First-principles data

dysprosium oxide (110)/cubic carbon(100) by r2SCAN+rVV10 → work of separation per unit area 1.84 J m⁻², minimum interfacial distance 1.41 angstrom, interfacial dipole energy -3.16 eV
Sr$_{2}$Pt$_{4}$Sn$_{3}$Sb (strontium platinum tin antimonide) (#115) by r2SCAN → interband part of Im ε(ω) at a photon energy of 0.5 eV 51, interband part of Im ε(ω) at a photon energy of 0.75 eV 42, interband part of Im ε(ω) at a photon energy of 1 eV 35, interband part of Im ε(ω) at a photon energy of 1.25 eV 33, interband part of Im ε(ω) at a photon energy of 1.5 eV 22, interband part of Im ε(ω) at a photon energy of 2 eV 13
ScTaCr4 (F-43m), Mo substituting for Ta, 12.5% Mo by HSE06 → N(E) within ~0.4 eV of E$_{F}$ 0.388 states/eV per atom
Ca$_{2}$SnS$_{4}$ (calcium tin sulfide) (#65) by r2SCAN+rVV10 shifted to the HSE06 gap → refractive index at 589 nm for light polarized along a 2.39, refractive index n$_{b}$ at 589 nm 2.41, refractive index along the c axis at 589 nm 2.51